Simulation summary

Within r2SCAN, the Ta 4f core level of TaRu3 (P-6m2) (reference: tantalum, in space group 229) is found to have an electron binding energy with the Fermi level taken as zero of 21.91 eV, a core-level shift of 0.31 eV, an initial-state contribution to the binding energy shift of 0.26 eV and a final-state relaxation component of ΔBE of 0.05 eV.
The 3d core orbital of selenium in Pd4Se (P-421c) (reference: 2H-NbSe2, in space group 194) was studied in r2SCAN, where its electron binding energy with the Fermi level taken as zero equals 55.36 eV, its core-level shift equals 2.26 eV, its initial-state contribution to the binding energy shift equals 2.42 eV and its final-state relaxation component of ΔBE equals -0.16 eV.
Within r2SCAN, the Cu 2p core level of LaCu2 (P6/mmm) (reference: copper, in space group 225) is found to have an electron binding energy with the Fermi level taken as zero of 933.03 eV, a core-level shift of 0.33 eV, an initial-state contribution to the binding energy shift of 0.40 eV and a final-state relaxation component of ΔBE of -0.07 eV.
Within r2SCAN, the Ga 2p core level of ScMgPdGa (F-43m) (reference: gallium, in space group 64) is found to have an electron binding energy with the Fermi level taken as zero of 1115.93 eV, a core-level shift of -0.47 eV, an initial-state contribution to the binding energy shift of -0.30 eV and a final-state relaxation component of ΔBE of -0.17 eV.
The V 2p core level of VRh3 (Pm-3m) (reference: vanadium, in space group 229) was studied in r2SCAN, where its electron binding energy with the Fermi level taken as zero equals 513.50 eV, its core-level shift equals 1.40 eV, its initial-state contribution to the binding energy shift equals 1.52 eV and its final-state relaxation component of ΔBE equals -0.12 eV.
The Pt 4f core level of L12 TiPt3 (Pm-3m) (reference: platinum, in space group 225) was studied in r2SCAN, where its electron binding energy with the Fermi level taken as zero equals 72.05 eV, its core-level shift equals 0.98 eV, its initial-state contribution to the binding energy shift equals 0.57 eV and its final-state relaxation component of ΔBE equals 0.41 eV.
Within r2SCAN, the Ir 4f core level of Ti6Ir7Ga16 (Fm-3m) (reference: iridium, in space group 225) is found to have an electron binding energy with the Fermi level taken as zero of 59.99 eV, a core-level shift of -0.81 eV, an initial-state contribution to the binding energy shift of -1.15 eV and a final-state relaxation component of ΔBE of 0.33 eV.
Within r2SCAN, the In 3d core level of La2Ni2In (P4/mbm) (reference: indium, in space group 139) is found to have an electron binding energy with the Fermi level taken as zero of 443.30 eV, a core-level shift of -0.60 eV, an initial-state contribution to the binding energy shift of -0.46 eV and a final-state relaxation component of ΔBE of -0.14 eV.